First-principles data

Q: What does DFT (LDA) give for the RbNaTlBi(11$\bar{2}$0) surface (space group R3m) (10.6 Å thick film)?
A: The surface ionization energy is 2.8 eV.

Task: estimate the DFT-PBEsol result for the BaMg$_2$S$_3$(010) surface (space group Immm) (12.9 Å thick film).
Answer: surface ionization energy 4.7 eV

Q: What does DFT-r2SCAN give for the orthorhombic perovskite barium hafnium sulfide(100) surface (terminated by 2 S, with Ba beneath, from the bulk band edges)?
A: The surface ionization energy is 6.4 eV.

Q: What does DFT-HSE06 give for the MgNiO$_3$(010) surface (space group Pnma) (MgO-terminated, with O beneath, from the bulk band edges)?
A: The surface ionization energy is 6.3 eV.

Q: What does r²SCAN+U give for the NiSn(SO$_4$)$_2$(001) surface (space group C2/m) (terminated by a half layer of Sn, with O beneath, from the bulk band edges)?
A: The surface ionization energy is 6.5 eV.

Q: What does DFT-HSE06 give for the (010) surface of Bi2Ga2Al2O9 (space group Pbam) (ending in Bi (out of BiGa) over 2 O, Ga (out of BiGa) and O, from the bulk band edges)?
A: The surface ionization energy is 6.7 eV.

Q: What does r²SCAN+rVV10 give for the (30-1) surface of Cd2Si2SbAs3 (space group C2)?
A: The surface ionization energy is 5.1 eV.

Task: estimate the r²SCAN+rVV10 result for the (100) surface of MgCdTe2 (space group P-4m2) (ending in MgTe over CdTe, from the bulk band edges).
Answer: surface ionization energy 5.8 eV

Task: estimate the DFT-r2SCAN result for the YSbSe$_3$(100) surface (space group Pnma).
Answer: surface ionization energy 5.7 eV

Task: estimate the HISS+SOC result for a sheet of WMoS2Se2 (space group P2/m) (1 layer) (remark: doubtful).
Answer: surface ionization energy 6.3 eV

Task: estimate the HSEsol result for the (001) face of potassium trichloride (KCl$_3$) (space group P$\bar{1}$) (7.6 Å thick film).
Answer: surface ionization energy 7.9 eV

Q: What does DFT-r2SCAN give for the Ir$_3$Si$_7$(110) surface (space group Im$\bar{3}$m) (terminated by a half layer of Si, with IrSi beneath, from the bulk band edges)?
A: The surface ionization energy is 4.7 eV.